Calculated properties

## tetragonal KNbO₃
DFT-r2SCAN results
50th-percentile optical transition energy: 5.931 eV

## CdZr3N [Cmcm]
DFT-HSE06 results
formation energy: -0.89 eV atom⁻¹

## ZnNiOS [P6₃mc, No. 186]
DFT-r2SCAN results
mean Bader basin volume V_Bader of Zn: 11.8 Å3
mean Bader basin volume V_Bader of Ni: 10.3 Å3
mean Bader basin volume V_Bader of O: 13.2 Å3
mean Bader basin volume V_Bader of S: 19.4 Å3

## Cs₂SiSe₃ [C2/m, No. 12]
r²SCAN+rVV10 results
average QTAIM charge of Cs: 0.80 e
average QTAIM charge of Si: 2.22 e
average QTAIM charge of Se: -1.27 e

## NbVFe₂ [P4/mmm, No. 123]
DFT-r2SCAN results
Nb 4d contribution to N(EF) in states per eV per Nb atom: 0.72
V 3d contribution to N(EF) in states per eV per V atom: 0.52
Fe 3d contribution to N(EF) in states per eV per Fe atom: 0.65

## Zr3Rh2PdZnIn2 [Amm2]
DFT-r2SCAN results
minimum Pd–Zn interatomic distance: 2.55 angstrom
minimum Pd–In interatomic distance: 2.69 angstrom
minimum Rh–Zn interatomic distance: 2.69 angstrom
minimum Zr–Rh interatomic distance: 2.75 angstrom

## Y₃CrAl₃Sn₂ [P-62m, No. 189]
DFT-r2SCAN results
DOS at EF with SOC: 0.24 per eV per atom

## LaRu₂Ga₂ [I4/mmm, No. 139]
DFT-r2SCAN results
reflectance at 450 nm: 59 %
reflectance at 550 nm: 61 %
reflectance at 633 nm: 62 %
reflectance at 650 nm: 61 %

## ordered Hf₀.₅Zr₀.₅PS [Imm2, No. 44]
DFT-r2SCAN results
mean atomic volume: 17.9 Å³/atom

## CsSmSiS₄ [P2₁2₁2₁, No. 19], substitutional terbium on the samarium site, in the growth that favours it most
r²SCAN+rVV10 with HSE06 band edges results
formation energy (charge 0, Fermi level at VBM): -0.01 eV

## YIrAl [Pnma, No. 62]
DFT-r2SCAN results
ε″ (interband, 0.5 eV): 55
ε″ (interband, 0.75 eV): 39
ε″ (interband, 1 eV): 44
ε″ (interband, 1.25 eV): 34
ε″ (interband, 1.5 eV): 23
ε″ (interband, 2 eV): 15

## bcc Nb (100)/orthorhombic KO (010) interface, fit 4
r²SCAN+rVV10 results
smallest cross-interface atomic separation: 1.86 angstrom
dipole potential step across the interface: 2.33 eV